compound; symmetry; case; functional; remark; result
Tl3MoF7; Cm, No. 8; -; r²SCAN+U; -; "occupation n_2p per F atom 5.6; band center ε_2p − E_VBM of occupied F states -4.08 eV"
wurtzite LiBr; -; under 1.5 GPa; optB88-vdW; -; electron band mass 0.39 m₀
Y2AlN3; P-3m1, No. 164; constrained to the Sc2AlN3 lattice; PET-MAD-S 1.6 (machine-learned potential); -; bulk elastic modulus 358 GPa
HgGa4As4Se; R3m; holes; r²SCAN + spin-orbit coupling; The undoped crystal's own electrons and holes change the coefficient by 10 μV/K or more up to 10¹⁸ per cm³ at 600 K and up to 10¹⁹ at 900 K, and the second set's often at heavier doping and lower temperature too. Those values, of which some even have their sign reversed, hang on the gap, and on giving electrons and holes the same relaxation time. r2SCAN usually makes a gap too narrow. HSE06 gives these bands a gap of 0.90 eV; "S (300 K, doping 1e+18 cm⁻³) 366 uV/K; S (300 K, doping 1e+19 cm⁻³) 197 uV/K; S (300 K, doping 1e+20 cm⁻³) 86 uV/K"
NaYb(CO3)2; Pmc2_1, No. 26; -; r2SCAN; -; "electron density-of-states effective mass 15 m₀; effective density of states at the conduction band edge at room temperature 1.5e+21 cm⁻³; CB1–CB2 separation within the CBM spin channel 0.00 eV; hole effective mass 3.9 m₀; valence-band density-of-states effective mass 6.9 m₀; effective density of states in the valence band at room temperature 4.6e+20 cm⁻³"
Tl2La2PaS6; C2/m, No. 12; -; r²SCAN+rVV10 shifted to the HSE06 gap; -; "refractive index n for 589 nm light polarised almost normal to the a–b plane 2.40; real part of the refractive index for E ∥ b at 589 nm 2.69; refractive index at 589 nm in a direction 3° from the a axis 2.69"
Na2PtH6; Fm-3m, No. 225; Pt vacancy defect, in equilibrium with the competing phases the host would decompose into; r²SCAN with HSE06 band edges; -; formation energy with the Fermi level at midgap 1.01 eV
SrIr2In5; Immm, No. 71; 193Ir nuclear gamma resonance (NGR) spectrum; r2SCAN; -; Ir Mössbauer isomer shift with respect to iridium metal -0.13 mm/s